compound & theory & result \\
\hline
tetragonal NiF$_2$(100) deposited on fluorite CaF$_2$(110) & r2SCAN+rVV10 & work of separation 0.73 J/m²; shortest distance across 1.87 Å; interface dipole 1.55 eV \\
γ′-Cu$_3$Al(001) deposited on hexagonal C(0001) & r2SCAN+rVV10 & work of separation 0.490 J/m²; shortest distance across 3.03 Å; contact potential 0.476 eV \\
cubic K$_2$PdCl$_6$(110) deposited on tetragonal BaTiO$_3$(110) & r2SCAN+rVV10 & work of separation 0.551 J/m²; shortest distance across 2.63 Å; interface dipole 0.106 eV \\
tetragonal Hf$_3$Ge$_2$(110) deposited on α-Pt$_2$Si(101) & r2SCAN+rVV10 & work of separation 3.48 J/m²; shortest distance across 2.43 Å; contact potential -0.63 eV \\